With PBE, we obtain for Ba3BeO3Te (space group P63/mmc) a density of 4.76 g/cm³, an energy above competing phases of 0 meV/atom and a cohesive energy of 5.07 eV/atom. Calculations on Gd3Al2 (space group P42/mnm) with r²SCAN yield a density of 6.58 g/cm³, an energy above competing phases of -45 meV/atom, a cohesive energy of 4.26 eV/atom and a states at Fermi level of 0.52 per eV per atom. Measurements on Gd3Al2 (phase not stated) find a density of 6.549 g/cm³ (X-ray density).